Simulation summary

With r2SCAN, we obtain for neodymium nickel aluminum sulfide (Nd$_3$NiAlS$_7$) (P6$_3$) a root mean square atomic displacement (Nd, ∥ c, 298 K) of 0.094 Å, an rms displacement of Nd perpendicular to c at 298 K of 0.089 Å, a root mean square atomic displacement (Ni, ∥ c, 298 K) of 0.098 Å, an rms displacement of Ni perpendicular to c at 298 K of 0.094 Å, a root mean square atomic displacement (Al, ∥ c, 298 K) of 0.079 Å and an rms displacement of Al perpendicular to c at 298 K of 0.094 Å.
Calculations on NaCeSe2 (R-3m) with r²SCAN+rVV10 yield a root mean square atomic displacement (Na, ∥ c, 298 K) of 0.132 Å, an rms displacement of Na perpendicular to c at 298 K of 0.147 Å, a root mean square atomic displacement (Ce, ∥ c, 298 K) of 0.108 Å, an rms displacement of Ce perpendicular to c at 298 K of 0.083 Å, a root mean square atomic displacement (Se, ∥ c, 298 K) of 0.102 Å and an rms displacement of Se perpendicular to c at 298 K of 0.095 Å.